Simulation summary

TiBaO₃ (space group C2/c), (001)-oriented surface, film 8.9 angstroms in thickness by r2SCAN+D3(BJ)-ATM => surface ionization energy 5.72 eV
VNaO₂F₂ (space group P2₁) by r2SCAN => frequency of the most intense Raman mode 130 cm^-1, strongest Raman peak area as % of total spectral area 21, Raman scattering efficiency S of the strongest mode 1300 ×10⁻⁹ per cm per sr, total Raman efficiency S_tot 5900 ×10⁻⁹ per cm per sr, average high-frequency dielectric constant ε∞ 3.19
Pb₃BaS₄ (space group Cmmm), -0.8% axial strain in the [010] direction by r2SCAN => distance from lead to the furthest atom in its first coordination sphere 3.050 Å, ⟨ε⊥⟩ 0.100 %
ordered Mg₀.₅Zn₀.₅Te (space group P3m1), hole-type charge carriers by HSE06+SOC => 900 K Seebeck coefficient when doped to 1e+18 carriers per cubic centimeter 637 uV/K, 900 K Seebeck coefficient when doped to 1e+19 carriers per cubic centimeter 440 uV/K, 900 K Seebeck coefficient when doped to 1e+20 carriers per cubic centimeter 252 uV/K, 900 K Seebeck coefficient when doped to 1e+21 carriers per cubic centimeter 93 uV/K